Simulation summary

BaMnS2 (Cmcm), at a temperature of 300 K | r2SCAN+rVV10 | frequency at 50% cumulative lattice thermal conductivity 54 1/cm | frequency at 90% cumulative lattice thermal conductivity 177 1/cm
Na2Ni(SeO4)2·2H2O (P-1) | r2SCAN+U | formation energy -1.3 eV atom⁻¹
CoPd2Cu (R-3m) | r2SCAN meta-GGA | V_zz(Co) 1.27 ×10²¹ V/m² | EFG asymmetry (Co) 0.00 | unsigned quadrupole coupling constant (QCC) of Co 12.9 MHz | highest-frequency Co NQR line 2.76 MHz | V_zz(Pd) 5.19 ×10²¹ V/m² | EFG asymmetry (Pd) 0.00
MnNpBr5 (C2/c) | r2SCAN+U+rVV10 | energy above the convex hull 138 meV per atom | density 4.58 g/cm^3 | DFT+SOC formation energy -1.480 eV atom⁻¹
zinc-blende GaP (F-43m), S on P's site next to Te on P's site | HSE06 hybrid DFT (remark: the host may rearrange around S_P–Te_P(0)) | metastable ε(+1/0) − E_v 1.40 eV | metastable E_c − ε(+1/0) 0.84 eV
rutile GeO2 (P4_2/mnm) | HSE12s | theoretical minimum direct energy gap 4.661 eV; vs measured: band gap 4.68 eV (rutile)
HgTeSe2 (C2/m), sheet, 5 layers | GW (G0W0@r2SCAN) | theoretical minimum direct energy gap 1.295 eV
Ca5Ag6In (Immm) | r2SCAN meta-GGA | Fermi-level DOS projected onto Ca 3d orbitals (per eV per Ca atom) 0.58 | Fermi-level DOS projected onto Ag 4d orbitals (per eV per Ag atom) 0.027 | Fermi-level DOS projected onto In 5s orbitals (per eV per In atom) 0.072 | Fermi-level DOS projected onto In 5p orbitals (per eV per In atom) 0.66
Sc2ZrZn8 (Immm) | r2SCAN meta-GGA | unscreened Drude plasma energy 3.59 eV | smallest eigenvalue of the unscreened plasma frequency tensor 2.92 eV | ħω of the lowest plasmon 13.75 eV | solar absorptance at zero transmittance 42 % | visible light transmittance of a 10 nm film 23 % | spectral width of the hyperbolic regime 0.00 eV
HfTa4W (C2/m) | r2SCAN meta-GGA | unscreened Drude plasma energy 6.14 eV | smallest eigenvalue of the unscreened plasma frequency tensor 5.28 eV | ħω of the lowest plasmon 21.44 eV | localized surface plasmon resonance quality factor −ε_1/ε_2 at 633 nm 0.32 | solar absorptance at zero transmittance 36 % | visible light transmittance of a 10 nm film 32 %
Sc3PdN (Pm-3m) | r2SCAN meta-GGA | free-carrier plasma frequency 3.32 eV | Fermi-surface rms average of v_F 2.97 ×10⁵ m/s | ρλ 15.0 ×10⁻¹⁶ Ω m² | degree of spin polarization of the current -18 %
LaTeBr (P4/nmm) | PET-OMAD-S (machine-learned potential) | lowest optical-branch frequency at the BZ center (negative for an imaginary mode) 40.97 1/cm | directionally averaged lattice thermal conductivity κ_L at 300 K 0.785 W/mK | lattice thermal conductivity perpendicular to the c axis at 300 K 0.854 W/mK | c-axis lattice thermal conductivity at 300 K 0.648 W/mK | κ_l,avg (300 K, no isotope scattering) 0.786 W/mK
InAl3AsBi3 (Amm2), at the lattice parameters of InAl3AsSb3 | HSE06 hybrid DFT | theoretical minimum direct energy gap 0.327 eV
Cs3TaSe4 (Pnma) | r2SCAN+rVV10 | Cs root mean square displacement (1D RMSD) at 298 K 0.184 Å | Ta root mean square displacement (1D RMSD) at 298 K 0.138 Å | Se root mean square displacement (1D RMSD) at 298 K 0.174 Å
TiSi2-type RuAl2(111) on orthorhombic CsS(011) | r2SCAN+rVV10 | work of separation 0.915 J/m^2 | d_min (film–substrate) 2.24 Å | potential step due to the interface dipole 1.42 eV
Gd4Te7 (P2) | HSE06 hybrid DFT | theoretical bandgap energy 0.4 eV
Ho5Tl4 (P63/mcm), (10-11) surface | r2SCAN meta-GGA | work function φ 3.5 eV
MgHfCoIr (F-43m) | r2SCAN meta-GGA | average Mg Bader charge 1.60 e | average Hf Bader charge 1.59 e | average Co Bader charge -0.75 e | average Ir Bader charge -2.44 e
WPdAu (P4/nmm) | r2SCAN meta-GGA | mean atomic volume 16 Å³/atom
La2AgAl7 (P-4m2) | r2SCAN meta-GGA | mean atomic volume 21 Å³/atom
CuMnS2 (Pmma) | r2SCAN meta-GGA | mean atomic volume 17 Å³/atom
PmCu3S3 (R-3) | r2SCAN meta-GGA | formation energy -1.0 eV atom⁻¹
Mg6SeS5 (C2/m), at a temperature of 300 K | r2SCAN meta-GGA | 50% quantile of the κ_L-weighted phonon frequency distribution for a 100 nm grain size 103 1/cm | 90% quantile of the κ_L-weighted phonon frequency distribution for a 100 nm grain size 253 1/cm
Mg2Ag3Ge (P6_3/mmc) | r2SCAN meta-GGA | unscreened Drude plasma energy 4.93 eV | smallest eigenvalue of the unscreened plasma frequency tensor 4.17 eV | ħω of the lowest plasmon 11.21 eV | localized surface plasmon resonance quality factor −ε_1/ε_2 at 633 nm 0.48 | solar absorptance at zero transmittance 33 % | visible light transmittance of a 10 nm film 17 %